Calculated properties

tetragonal MgIn₂Se₄ [P4̄2m, No. 111] was studied in HISS, where its calculated electronic band gap equals 2.40 eV.
Within hybrid DFT (HSE06), rhombohedral InGa₃Sb₄ [R3m, No. 160] is found to have a calculated electronic band gap of 0.34 eV. In experiments on Ga0.75In0.25Sb (alloy, F-43m), the band gap is 0.5 eV (polycrystal, 300 K, electrical and optical).
trigonal In₃BN₃P [P3m1, No. 156] (biaxially strained by +1% in the (112̄0) plane) was studied in HISS, where its calculated electronic band gap equals 0.54 eV.
orthorhombic Ag₅VO₄F₂ [Amm2, No. 38] was studied in DFT (r2SCAN), where its calculated electronic band gap equals 1.02 eV.
Within hybrid DFT (HSE06), trigonal Sr₃MgGe₂O₈ [P3̄m1, No. 164] is found to have a calculated electronic band gap of 5.65 eV.
Within hybrid DFT (HSE06), triclinic GdLuY₂RuBr₅ [P1, No. 1] is found to have a calculated electronic band gap of 0.57 eV.
orthorhombic Sc₂SnTe₄ [Pnma, No. 62] was studied in hybrid DFT (HSE06), where its calculated electronic band gap equals 1.08 eV.
Within PBEsol+DMFT, tetragonal Nb₃ON₂ [P4/mmm, No. 123] is found to have a calculated electronic band gap of 0.00 eV.
Within hybrid DFT (HSE06), C14H17NO6S [P-1] is found to have a calculated electronic band gap of 3.46 eV.
tetragonal CaZrSi [P4/nmm, No. 129] was studied in DFT (r2SCAN), where its calculated electronic band gap equals 0.00 eV.
A disordered solid solution of Cu₀.₃₅Ag₀.₆₅InTe₂ [I4̄2d, No. 122] was studied in hybrid DFT (HSE06), where its calculated electronic band gap equals 0.99 eV.
Within hybrid DFT (HSE06), tetragonal Sr₁₇LaCoTi₆Ge₂O₃₆ [I4mm, No. 107] is found to have a calculated electronic band gap of 2.59 eV.
tetragonal Pt₂NiZn [I4/mmm, No. 139] (spins antiparallel between neighbouring (110) planes) was studied in HISS, where its calculated electronic band gap equals 0.00 eV.
Within hybrid DFT (HSE06), orthorhombic Ba₄Au₃Br [Cmmm, No. 65] is found to have a calculated electronic band gap of 0.00 eV.
Within hybrid DFT (HSE06), monoclinic K₂PbCd₂Te₄ [C2/m, No. 12] is found to have a calculated electronic band gap of 1.74 eV.
Within v2-sregTM, a 2D form of PbZnSeTe (double layer, interlayer rotation 180°, Se at the Te top site) is found to have a calculated electronic band gap of 1.16 eV.
Pr₂Sn₂O₇ pyrochlore was studied in DFT (r2SCAN) (remark: 4f levels left out), where its calculated electronic band gap equals 3.49 eV.
Within r²SCANh, wolframite-type MgWO₄ [P2/c, No. 13] is found to have a calculated electronic band gap of 4.70 eV. As measured, MgWO4 (P2/c) has a band gap of 4.06 eV (wolframite, direct, optical absorption).
PuB12 [Fm-3m] (+2% uniaxial strain along [001]) was studied in HSE12s, where its calculated electronic band gap equals 0.00 eV.
Within r²SCAN+rVV10, orthorhombic La₂Rh₃Bi₅ [Cmc2₁, No. 36] is found to have a calculated electronic band gap of 0.00 eV.
hexagonal Ce₂ScB₆C₃ [P6/mmm, No. 191] was studied in DFT (r2SCAN), where its calculated electronic band gap equals 0.00 eV.
monoclinic Y₅BiTe₅ [C2/m, No. 12] was studied in hybrid DFT (HSE06), where its calculated electronic band gap equals 0.00 eV.
Within r²SCAN+rVV10, triclinic C₁₀H₈Cl₂CuN₂ [P1̄, No. 2] is found to have a calculated electronic band gap of 1.45 eV.
tetragonal LaVON [P4/nmm, No. 129] was studied in DFT (r2SCAN), where its calculated electronic band gap equals 0.00 eV.